Calculated properties

According to r²SCAN, the (110) surface of AuBe5-type ZrNi5 in F-43m (ending in half a plane of Ni over ZrNi3) has a surface energy γ of 2.41 J m-2.